formula & space group & theory & result \\
\hline
triclinic Rb2TeI2Cl4 & P-1 & r2SCAN+rVV10 & unit cell volume 309.5 Å³; number of atoms in the cell 9 \\
tetragonal Cu4TiSe4 & I-42m & PBEsol & unit cell volume (Z = 2) 343.8 Å³ \\
tetragonal ordered In0.6Al0.4P & I-4m2 & PET-OMat-S (machine-learned potential) & unit cell volume 480.4 Å³; number of atoms in the cell 20; volume per atom 24.02 Å³ \\
TaWN2 & P-6m2 & PBEsol & unit cell volume 41.45 Å³; number of atoms in the cell 4; volume per atom 10.36 Å³ \\
cubic Sb4SiSe8 & F-43m & MACE-MPA-0 (machine-learned potential) & unit cell volume (52 atoms) 1606 Å³ \\
orthorhombic BaPbZr2O6 & Cmcm & PBE & unit cell volume (Z = 4) 592.1 Å³ \\
trigonal CaGdAg2Ge2 & P3m1 & PBE & unit cell volume 133.6 Å³; number of atoms in the cell 6 \\
tetragonal NaCuRhF6 & P4_2nm & r²SCAN & unit cell volume 218.2 Å³; number of atoms in the cell 18 \\
orthorhombic dicobalt arsenide & Amm2 & r²SCAN & unit cell volume (18 atoms) 218.0 Å³ \\
tetragonal Ag2ZnVTe4 & I-4 & PET-OMat-S (machine-learned potential) & unit cell volume 492.5 Å³; number of atoms in the cell 16; volume per atom 30.78 Å³ \\
trigonal barium zirconium sulfide & P3m1 & PBEsol & unit cell volume (Z = 1) 123.8 Å³ \\
monoclinic La2Ru2Al & C2/c & r²SCAN & unit cell volume (20 atoms) 445.2 Å³ \\
cubic CsLiLaRuO6 & F-43m & r²SCAN & unit cell volume 622.2 Å³; number of formula units Z 4; volume per atom 15.55 Å³ \\
Ag5Zn3 & P2/m & HSE03 & unit cell volume 132.7 Å³; number of atoms in the cell 8 \\
LiNbO3-type zinc metatitanate & - & r²SCAN & unit cell volume (hexagonal axes) 307.8 Å³; number of formula units Z 6 \\
TaNbC & P3m1 & SevenNet-0 (machine-learned potential) & unit cell volume (3 atoms) 42.54 Å³ \\
orthorhombic CuAu & Pmma & PBEsol & unit cell volume 56.87 Å³; number of atoms in the cell 4 \\
hexagonal Ir2GaPb & P-6m2 & PBE & unit cell volume 77.23 Å³; number of atoms in the cell 4 \\
rhombohedral InGaS3 & R32 & LDA & unit cell volume (hexagonal axes) 586.4 Å³; number of formula units Z 6 \\
tetragonal K2Ca2SbBi & P4mm & BLYP & unit cell volume (Z = 1) 252.6 Å³ \\
LaCoNiGa5 & Imm2 & PBEsol & unit cell volume 263.5 Å³; number of atoms in the cell 16; volume per atom 16.47 Å³ \\
monoclinic Sc2Sb2SeTe5 & Pm & PET-MAD-S 1.6 (machine-learned potential) & unit cell volume 310.2 Å³; number of atoms in the cell 10; volume per atom 31.02 Å³ \\
tetragonal Zn2STe & P-4m2 & PW91 & unit cell volume 97.08 Å³; number of formula units Z 1 \\
Co4TaZrSi4 & C2/m & r²SCAN & unit cell volume (Z = 2) 257.1 Å³; volume per atom 12.86 Å³ \\
monoclinic Ba2CaSnSe3S & Pm & r²SCAN & unit cell volume 247.6 Å³; number of atoms in the cell 8 \\
beta-copper(I) tetraiodomercurate(II) & - & PBE & unit cell volume 494.2 Å³; number of formula units Z 2; volume per atom 35.30 Å³ \\
Cu2AlGaO4 & P-3m1 & MACE-MPA-0 (machine-learned potential) & unit cell volume (8 atoms) 86.89 Å³ \\
trigonal KSr2Nb3O9 & P-3m1 & r²SCAN & unit cell volume (Z = 1) 195.3 Å³ \\
monoclinic Tl2AgInBr6 & P2_1/c & r2SCAN+rVV10 & unit cell volume 604.0 Å³; number of atoms in the cell 20 \\
stannite copper zinc germanium selenide & - & PBEsol & unit cell volume 344.0 Å³; number of formula units Z 2 \\
rhombohedral BaLa2Ga2As4 & R-3m & r²SCAN & unit cell volume (hexagonal axes) 763.3 Å³; number of formula units Z 3 \\
monoclinic ZrSn2O6 & C2/m & r²SCAN & unit cell volume 236.2 Å³; number of formula units Z 2 \\